Calculated properties

## Nb₃VO₆ (P6₃22, No. 182)
PBEsol+DMFT results
electronic heat capacity coefficient γ: 23.78 mJ/(mol K²)

## Sc₂RuGe₂ (Immm, No. 71)
DFT-r2SCAN results
energy above hull: 91 meV/atom
cohesive energy: 5.20 eV/atom
states at Fermi level: 0.48 per eV per atom
unenhanced Sommerfeld coefficient: 5.60 mJ/(mol K²)
density: 6.33 g/cm³

## Sc4Mg3Ag3 (P4mm)
PET-MAD, harmonic, on a structure that the potential relaxed and DFT didn't results
ratio of the lowest phonon gap's upper edge to its lower (1 if there is no gap) by a learned potential: 1
zero-point energy by a learned potential: 27.7 meV per atom
vibrational entropy at 298 K by a learned potential: 372 J/(mol K)

## NiAu3 (I4/mmm)
DFT-r2SCAN results
energy above hull: 97 meV/atom
cohesive energy: 3.63 eV/atom
states at Fermi level: 0.39 per eV per atom
unenhanced Sommerfeld coefficient: 3.68 mJ/(mol K²)
density: 17.02 g/cm³
formation energy with spin-orbit coupling: 0.079 eV/atom

## AgInGa₄Te₈ (C2, No. 5)
r2SCAN+rVV10 results
isochoric heat capacity (50 K): 164 J/(mol K)
isochoric heat capacity (100 K): 266 J/(mol K)
isochoric heat capacity (200 K): 323 J/(mol K)
isochoric heat capacity (298 K): 337 J/(mol K)
isochoric heat capacity (600 K): 346 J/(mol K)
isochoric heat capacity (1000 K): 349 J/(mol K)

## Hf6Pd7Al16 (Fm-3m)
DFT-r2SCAN results
energy above hull: 0.0 meV/atom
cohesive energy: 5.04 eV/atom
states at Fermi level: 0.22 per eV per atom
unenhanced Sommerfeld coefficient: 15.4 mJ/(mol K²)
density: 8.00 g/cm³
formation energy with spin-orbit coupling: -0.749 eV/atom

## LaAgTe₂ (P2₁/c, No. 14)
r2SCAN+rVV10 results
isochoric heat capacity (50 K): 56.0 J/(mol K)
isochoric heat capacity (100 K): 84.4 J/(mol K)
isochoric heat capacity (200 K): 95.6 J/(mol K)
isochoric heat capacity (298 K): 97.6 J/(mol K)
isochoric heat capacity (600 K): 99.2 J/(mol K)
isochoric heat capacity (1000 K): 99.6 J/(mol K)

## TbCoIn₂ (Pmma, No. 51), double counting: fixed, bands: r2scan, kelvin: 600
r2SCAN+DMFT at 600 K with a fixed double counting results
remark: 4f levels left out
magnetic ions' share of the states at the poorer edge of the gap by DMFT, taken as 0 if there is no gap or a wide band sets it: 0.00 %
electronic heat capacity coefficient by DMFT: 22.4 mJ/(mol K²)

## La₂OTe₂ (Ibam, No. 72)
r2SCAN+rVV10 results
vibrational entropy (50 K): 31.0 J/(mol K)
vibrational entropy (100 K): 81.0 J/(mol K)
vibrational entropy (200 K): 151.0 J/(mol K)
vibrational entropy (298 K): 197.0 J/(mol K)
vibrational entropy (600 K): 281.5 J/(mol K)
vibrational entropy (1000 K): 344.5 J/(mol K)

## VZrCrRu (P4mm, No. 99), on the lattice of TaZrCrRu
PBEsol+DMFT results
electronic heat capacity coefficient γ: 15.384 mJ/(mol K²)

## NiSb2 (Pnnm)
DFT-r2SCAN results
energy above hull: 0.0 meV/atom
cohesive energy: 3.44 eV/atom
states at Fermi level: 0.42 per eV per atom
unenhanced Sommerfeld coefficient: 2.94 mJ/(mol K²)
density: 7.92 g/cm³
formation energy with spin-orbit coupling: -0.191 eV/atom
measured: density = 8 g/cm³ (nisbite, calculated from X-ray cell), formation enthalpy = -74.1 kJ/mol (ε)

## Y₂Au₆In (P3̄m1, No. 164)
DFT-r2SCAN results
energy above hull: 89 meV/atom
cohesive energy: 4.09 eV/atom
states at Fermi level: 0.40 per eV per atom
unenhanced Sommerfeld coefficient: 8.37 mJ/(mol K²)
density: 12.86 g/cm³
formation energy with spin-orbit coupling: -0.638 eV/atom

## PtAsS₄ (C2/m, No. 12)
r2SCAN+rVV10 results
isochoric heat capacity (50 K): 27.0 J/(mol K)
isochoric heat capacity (100 K): 71.4 J/(mol K)
isochoric heat capacity (200 K): 119.4 J/(mol K)
isochoric heat capacity (298 K): 134.4 J/(mol K)
isochoric heat capacity (600 K): 145.8 J/(mol K)
isochoric heat capacity (1000 K): 148.2 J/(mol K)

## Sn₂WO₄ (Pnc2, No. 30)
PET-MAD, harmonic, at constant volume, on a structure that the potential relaxed and DFT didn't results
harmonic heat capacity at 298 K by a learned potential: 144.2 J/(mol K)

## ScNiRh2 (P4/mmm)
DFT-r2SCAN results
energy above hull: 38 meV/atom
cohesive energy: 5.44 eV/atom
states at Fermi level: 0.98 per eV per atom
unenhanced Sommerfeld coefficient: 9.28 mJ/(mol K²)
density: 9.15 g/cm³

## Al₀.₆₂Lu₀.₃₈O₁.₅ glass
r2SCAN+rVV10 results
remark: a learned potential made the glass
vibrational entropy at 300 K: 2.12 k_B per atom
zero-point energy: 78.3 meV/atom